Simulation summary

crystal; symmetry; functional; cohesive energy by AFQMC [eV per atom]; share of the cohesive energy that comes from correlation [%]
wolframite-type ZnMoO4; -; AFQMC on cohesion (with the RPA's size correction); 5.04; 56
BaBS3; P1, no. 1; AFQMC on cohesion (with the RPA's size correction); 4.68; 33